## monoclinic barium tantalum sulfide (Ba₃Ta₂S₈) in P2/m, #10, p-type conduction
HSE06+SOC results
Seebeck coefficient at 300 K (doping 1e+18 per cm³): 482 μV/K
Seebeck coefficient at 300 K (doping 1e+19 per cm³): 287 μV/K
Seebeck coefficient at 300 K (doping 1e+20 per cm³): 113 μV/K
Seebeck coefficient at 300 K (doping 1e+21 per cm³): 31 μV/K

## double perovskite Ba₂CaTeO₆, p-type conduction
HSE06+SOC results
Seebeck coefficient at 300 K (doping 1e+18 per cm³): 752 μV/K
Seebeck coefficient at 300 K (doping 1e+19 per cm³): 554 μV/K
Seebeck coefficient at 300 K (doping 1e+20 per cm³): 357 μV/K
Seebeck coefficient at 300 K (doping 1e+21 per cm³): 169 μV/K

## BaSr3Sn2 in Pmc21, holes
r2SCAN+SOC results
remark: The undoped crystal's own electrons and holes change the coefficient by 10 μV/K or more up to 10¹⁹ per cm³ at 600 K and up to 10²⁰ at 900 K, and the second set's often at heavier doping and lower temperature too. Those values, of which some even have their sign reversed, hang on the gap, and on giving electrons and holes the same relaxation time. r2SCAN usually makes a gap too narrow
Seebeck coefficient at 300 K (doping 1e+18 per cm³): 484 μV/K
Seebeck coefficient at 300 K (doping 1e+19 per cm³): 291 μV/K
Seebeck coefficient at 300 K (doping 1e+20 per cm³): 129 μV/K
Seebeck coefficient at 300 K (doping 1e+21 per cm³): 27 μV/K

## orthorhombic strontium calcium molybdenum oxide (Sr₂CaMoO₆) in Pmmn, #59, electron transport
r2SCAN+SOC results
Seebeck coefficient at 300 K (doping 1e+18 per cm³): -618 μV/K
Seebeck coefficient at 300 K (doping 1e+19 per cm³): -420 μV/K
Seebeck coefficient at 300 K (doping 1e+20 per cm³): -229 μV/K
Seebeck coefficient at 300 K (doping 1e+21 per cm³): -91 μV/K

## orthorhombic barium strontium gallium oxide (BaSrGa₄O₈) in Imm2, #44, electron transport
HSE06+SOC results
Seebeck coefficient at 300 K (doping 1e+18 per cm³): -366 μV/K
Seebeck coefficient at 300 K (doping 1e+19 per cm³): -180 μV/K
Seebeck coefficient at 300 K (doping 1e+20 per cm³): -52 μV/K

## Cu2ZnSiSeS3 in Cm, holes
r2SCAN+SOC results
Seebeck coefficient at 300 K (doping 1e+18 per cm³): 569 μV/K
Seebeck coefficient at 300 K (doping 1e+19 per cm³): 374 μV/K
Seebeck coefficient at 300 K (doping 1e+20 per cm³): 196 μV/K
Seebeck coefficient at 300 K (doping 1e+21 per cm³): 96 μV/K

## rhombohedral scandium tungsten oxide (Sc₆WO₁₂) in R3̄, #148, p-type conduction
r2SCAN+SOC results
Seebeck coefficient at 300 K (doping 1e+18 per cm³): 664 μV/K
Seebeck coefficient at 300 K (doping 1e+19 per cm³): 467 μV/K
Seebeck coefficient at 300 K (doping 1e+20 per cm³): 285 μV/K
Seebeck coefficient at 300 K (doping 1e+21 per cm³): 138 μV/K

## cubic Cs₃Bi intermetallic in Fm3̄m, #225, electron transport
HSE06+SOC results
Seebeck coefficient at 300 K (doping 1e+18 per cm³): -240 μV/K
Seebeck coefficient at 300 K (doping 1e+19 per cm³): -88 μV/K
Seebeck coefficient at 300 K (doping 1e+20 per cm³): -25 μV/K

## rhombohedral perovskite LaAlO₃, p-type conduction
r2SCAN+SOC results
Seebeck coefficient at 300 K (doping 1e+18 per cm³): 739 μV/K
Seebeck coefficient at 300 K (doping 1e+19 per cm³): 541 μV/K
Seebeck coefficient at 300 K (doping 1e+20 per cm³): 345 μV/K
Seebeck coefficient at 300 K (doping 1e+21 per cm³): 167 μV/K

## Ca3PbH2 in Cmcm, electrons
HSE06+SOC results
Seebeck coefficient at 300 K (doping 1e+18 per cm³): -360 μV/K
Seebeck coefficient at 300 K (doping 1e+19 per cm³): -175 μV/K
Seebeck coefficient at 300 K (doping 1e+20 per cm³): -51 μV/K

## tetragonal gold indium selenide (AuInSe₂) in I4̄2m, #121, p-type conduction
HSE06+SOC results
Seebeck coefficient at 300 K (doping 1e+18 per cm³): 593 μV/K
Seebeck coefficient at 300 K (doping 1e+19 per cm³): 395 μV/K
Seebeck coefficient at 300 K (doping 1e+20 per cm³): 206 μV/K
Seebeck coefficient at 300 K (doping 1e+21 per cm³): 72 μV/K

## orthorhombic barium silver silicide (Ba₂AgSi₃) in Fddd, #70, p-type conduction
HSE06+SOC results
Seebeck coefficient at 300 K (doping 1e+18 per cm³): 127 μV/K
Seebeck coefficient at 300 K (doping 1e+19 per cm³): 364 μV/K
Seebeck coefficient at 300 K (doping 1e+20 per cm³): 206 μV/K
Seebeck coefficient at 300 K (doping 1e+21 per cm³): 47 μV/K

## rhombohedral CsBe₂(BO₃)F₂ in R32, #155, p-type conduction
HSE06+SOC results
Seebeck coefficient at 300 K (doping 1e+18 per cm³): 711 μV/K
Seebeck coefficient at 300 K (doping 1e+19 per cm³): 513 μV/K
Seebeck coefficient at 300 K (doping 1e+20 per cm³): 316 μV/K
Seebeck coefficient at 300 K (doping 1e+21 per cm³): 126 μV/K

## SmAgPb in P63mc, electrons
hybrid DFT (HSE06) results
Seebeck coefficient at 300 K (doping 1e+18 per cm³): -14 μV/K
Seebeck coefficient at 300 K (doping 1e+19 per cm³): -14 μV/K
Seebeck coefficient at 300 K (doping 1e+20 per cm³): -15 μV/K
Seebeck coefficient at 300 K (doping 1e+21 per cm³): -15 μV/K

## orthorhombic yttrium zinc indium selenide (YZnInSe₃) in Cmcm, #63, p-type conduction
r2SCAN+SOC results
Seebeck coefficient at 300 K (doping 1e+18 per cm³): 509 μV/K
Seebeck coefficient at 300 K (doping 1e+19 per cm³): 312 μV/K
Seebeck coefficient at 300 K (doping 1e+20 per cm³): 131 μV/K
Seebeck coefficient at 300 K (doping 1e+21 per cm³): 22 μV/K

## WO3 in Pbcn, holes
r2SCAN+SOC results
Seebeck coefficient at 300 K (doping 1e+18 per cm³): 758 μV/K
Seebeck coefficient at 300 K (doping 1e+19 per cm³): 560 μV/K
Seebeck coefficient at 300 K (doping 1e+20 per cm³): 362 μV/K
Seebeck coefficient at 300 K (doping 1e+21 per cm³): 173 μV/K

## tetragonal ordered ZnTe₀.₅S₀.₅ in P4̄m2, #115, p-type conduction
r2SCAN+SOC results
Seebeck coefficient at 300 K (doping 1e+18 per cm³): 365 μV/K
Seebeck coefficient at 300 K (doping 1e+19 per cm³): 187 μV/K
Seebeck coefficient at 300 K (doping 1e+20 per cm³): 90 μV/K
Seebeck coefficient at 300 K (doping 1e+21 per cm³): 55 μV/K

## rhombohedral SbSiSe₃ in R3̄, #148, p-type conduction
HSE06+SOC results
Seebeck coefficient at 300 K (doping 1e+18 per cm³): 464 μV/K
Seebeck coefficient at 300 K (doping 1e+19 per cm³): 269 μV/K
Seebeck coefficient at 300 K (doping 1e+20 per cm³): 104 μV/K
Seebeck coefficient at 300 K (doping 1e+21 per cm³): 31 μV/K

## K2TiF6 in P-3m1, electrons
HSE06+SOC results
remark: The electrons are so heavy that they may hop rather than move in bands, which the calculation assumes
Seebeck coefficient at 300 K (doping 1e+18 per cm³): -885 μV/K
Seebeck coefficient at 300 K (doping 1e+19 per cm³): -687 μV/K
Seebeck coefficient at 300 K (doping 1e+20 per cm³): -489 μV/K
Seebeck coefficient at 300 K (doping 1e+21 per cm³): -291 μV/K

## In2Ga3As3S3 in Pmm2, electrons
HSE06+SOC results
Seebeck coefficient at 300 K (doping 1e+18 per cm³): -242 μV/K
Seebeck coefficient at 300 K (doping 1e+19 per cm³): -87 μV/K
Seebeck coefficient at 300 K (doping 1e+20 per cm³): -32 μV/K

## rock-salt DyAs, p-type conduction
hybrid DFT (HSE06) results
Seebeck coefficient at 300 K (doping 1e+18 per cm³): -6 μV/K
Seebeck coefficient at 300 K (doping 1e+19 per cm³): -6 μV/K
Seebeck coefficient at 300 K (doping 1e+20 per cm³): -5 μV/K
Seebeck coefficient at 300 K (doping 1e+21 per cm³): 14 μV/K

## CdS in R3m, electrons
r2SCAN+SOC results
Seebeck coefficient at 300 K (doping 1e+18 per cm³): -262 μV/K
Seebeck coefficient at 300 K (doping 1e+19 per cm³): -100 μV/K
Seebeck coefficient at 300 K (doping 1e+20 per cm³): -27 μV/K

## antipolar orthorhombic ZrO₂, electron transport
HSE06+SOC results
Seebeck coefficient at 300 K (doping 1e+18 per cm³): -577 μV/K
Seebeck coefficient at 300 K (doping 1e+19 per cm³): -380 μV/K
Seebeck coefficient at 300 K (doping 1e+20 per cm³): -194 μV/K
Seebeck coefficient at 300 K (doping 1e+21 per cm³): -76 μV/K

## orthorhombic GeTeSe in Immm, #71, p-type conduction
r2SCAN+SOC results
remark: The undoped crystal's own electrons and holes change the coefficient by 10 μV/K or more up to 10²¹ per cm³ at 300 K, up to 10²¹ at 600 K and up to 10²¹ at 900 K, and the second set's often at heavier doping and lower temperature too. Those values hang on the overlap, and on giving electrons and holes the same relaxation time. r2SCAN can close a real gap
Seebeck coefficient at 300 K (doping 1e+18 per cm³): 6 μV/K
Seebeck coefficient at 300 K (doping 1e+19 per cm³): 6 μV/K
Seebeck coefficient at 300 K (doping 1e+20 per cm³): 8 μV/K
Seebeck coefficient at 300 K (doping 1e+21 per cm³): 10 μV/K

## monoclinic Ag₂SiS₃ in Cc, #9, electron transport
HSE06+SOC results
Seebeck coefficient at 300 K (doping 1e+18 per cm³): -310 μV/K
Seebeck coefficient at 300 K (doping 1e+19 per cm³): -134 μV/K
Seebeck coefficient at 300 K (doping 1e+20 per cm³): -35 μV/K

## Cu3TaTe2Se2 in Cmm2, electrons
HSE06+SOC results
Seebeck coefficient at 300 K (doping 1e+18 per cm³): -587 μV/K
Seebeck coefficient at 300 K (doping 1e+19 per cm³): -392 μV/K
Seebeck coefficient at 300 K (doping 1e+20 per cm³): -218 μV/K
Seebeck coefficient at 300 K (doping 1e+21 per cm³): -74 μV/K

## Ba5P2O2 in Ima2, electrons
HSE06+SOC results
Seebeck coefficient at 300 K (doping 1e+18 per cm³): -361 μV/K
Seebeck coefficient at 300 K (doping 1e+19 per cm³): -178 μV/K
Seebeck coefficient at 300 K (doping 1e+20 per cm³): -66 μV/K
Seebeck coefficient at 300 K (doping 1e+21 per cm³): -28 μV/K

## cubic double perovskite Ba₂ZnUO₆, electron transport
r2SCAN+SOC results
remark: The undoped crystal's own electrons and holes change the coefficient by 10 μV/K or more up to 10¹⁹ per cm³ at 900 K, and the second set's often at heavier doping and lower temperature too. Those values, of which some even have their sign reversed, hang on the gap, and on giving electrons and holes the same relaxation time. r2SCAN usually makes a gap too narrow. HSE06 gives these bands a gap of 3.27 eV; The electrons are so heavy that they may hop rather than move in bands, which the calculation assumes
Seebeck coefficient at 300 K (doping 1e+18 per cm³): -814 μV/K
Seebeck coefficient at 300 K (doping 1e+19 per cm³): -615 μV/K
Seebeck coefficient at 300 K (doping 1e+20 per cm³): -416 μV/K
Seebeck coefficient at 300 K (doping 1e+21 per cm³): -212 μV/K

## SD-Li₂PO₂N, p-type conduction
HSE06+SOC results
remark: The holes are so heavy that they may hop rather than move in bands, which the calculation assumes
Seebeck coefficient at 300 K (doping 1e+18 per cm³): 831 μV/K
Seebeck coefficient at 300 K (doping 1e+19 per cm³): 632 μV/K
Seebeck coefficient at 300 K (doping 1e+20 per cm³): 435 μV/K
Seebeck coefficient at 300 K (doping 1e+21 per cm³): 243 μV/K

## HoAs in Fm-3m, electrons
r2SCAN+SOC results
remark: The undoped crystal's own electrons and holes change the coefficient by 10 μV/K or more up to 10²⁰ per cm³ at 300 K, up to 10²¹ at 600 K and up to 10²¹ at 900 K, and the second set's often at heavier doping and lower temperature too. Those values hang on the overlap, and on giving electrons and holes the same relaxation time. r2SCAN can close a real gap. In the DFT code and without spin-orbit coupling, HSE06 gives these bands no gap
Seebeck coefficient at 300 K (doping 1e+18 per cm³): -7 μV/K
Seebeck coefficient at 300 K (doping 1e+19 per cm³): -7 μV/K
Seebeck coefficient at 300 K (doping 1e+20 per cm³): -9 μV/K
Seebeck coefficient at 300 K (doping 1e+21 per cm³): -12 μV/K

## tetragonal silver aluminum tin selenide (AgAlSnSe₄) in I4̄, #82, p-type conduction
r2SCAN+SOC results
Seebeck coefficient at 300 K (doping 1e+18 per cm³): 466 μV/K
Seebeck coefficient at 300 K (doping 1e+19 per cm³): 285 μV/K
Seebeck coefficient at 300 K (doping 1e+20 per cm³): 176 μV/K
Seebeck coefficient at 300 K (doping 1e+21 per cm³): 126 μV/K

## cubic ordered Mg₀.₇₅Zn₀.₂₅Te in P4̄3m, #215, p-type conduction
HSE06+SOC results
Seebeck coefficient at 300 K (doping 1e+18 per cm³): 521 μV/K
Seebeck coefficient at 300 K (doping 1e+19 per cm³): 325 μV/K
Seebeck coefficient at 300 K (doping 1e+20 per cm³): 146 μV/K
Seebeck coefficient at 300 K (doping 1e+21 per cm³): 43 μV/K